- half-Heusler ScPtSb(110) slab, outermost layer ScPtSb, subsurface ScPtSb, from the bulk band edges: DFT-r2SCAN surface electron affinity χ 3.31 eV
- HfTiFeRu in P4mm: DFT-r2SCAN number of 4d electrons per ruthenium atom in filled states 7.4, ruthenium 4d band centre (filled states only, Fermi level at zero) -2.75 eV